First-principles data

According to r2SCAN meta-GGA, GaIn₂AuBa (space group Imm2) has a G of 23.4 GPa, an elastic modulus (E) of 61.3 GPa, a Poisson coefficient of 0.31, a density ρ of 7.99 g/cm³, a K of 53.6 GPa and a universal anisotropy index (5G_V/G_R + K_V/K_R − 6) of 0.43.